wurtzite-stannite Cu2MgSiSe4, temperature: 600, carriers: holes, doping: 19 by AMSET, without screening, in r2SCAN with spin-orbit coupling → μp at 600 K from AMSET 11 cm2/V·s, AMSET thermopower at 600 K for 10¹⁹ cm⁻³ hole doping 430 μV K⁻¹, (S²σ)_max for hole doping (AMSET, T = 600 K) 8.9 μW/(cm K²)